First-principles data

crystal & symmetry & method & theoretical blueshift of the absorption onset from the bandgap [eV] & photon energy at which the direct absorption coefficient reaches 10 μm⁻¹ [eV] & direct optical absorption coefficient α at λ = 589 nm [per μm] & ideal solar cell efficiency for a 0.5 μm thick absorber with direct absorption only [%] \\
\hline
ScSeI & #59 & r2SCAN+rVV10 shifted to the HSE06 gap & 0.33 & 2.98 & 0.00 & 9.4 \\